Computed values

Task: estimate the PBE+D3 result for AsF3 in Pnma, #62.
Answer: volume of the conventional unit cell (Z = 4) 275.7 Å³ and volume per atom 17.23 Å³

Task: estimate the r²SCAN result for Cs2LiInF6 in P-3m1.
Answer: unit cell volume 183.7 Å³ and number of atoms in the cell 10